formula  symmetry  functional  smallest principal plasma frequency ħω_p [eV]  intermediate-to-maximum principal plasma frequency ratio  flat-surface absorptance averaged over the solar spectrum [%]  visible light transmittance of a film 200 nm thick [%]  localized surface plasmon resonance quality factor −ε1/ε2 at 555 nm  reflectance at 555 nm [%]
NaWO3  Pm-3m  r2SCAN  5.40  1  23  3  6.29  86
CsCr3S3  Fmmm  r2SCAN  0.45  0.99  70  3  0.00  20
rhombohedral Ba4SrO4  R-3m  r2SCAN  1.33  1  70  11  0.00  7